Calculated properties

At the r2SCAN+U level, Ca$_{2}$SnVO$_{6}$ (P2$_{1}$/c) shows a u$_{rms}$(V) along a at 298 K of 0.059 angstrom, a b-axis RMS displacement of V at 298 K of 0.058 angstrom, an rms displacement of V along c at 298 K of 0.058 angstrom, a u$_{rms}$(O) along a at 298 K of 0.077 angstrom, a b-axis RMS displacement of O at 298 K of 0.079 angstrom and an rms displacement of O along c at 298 K of 0.079 angstrom.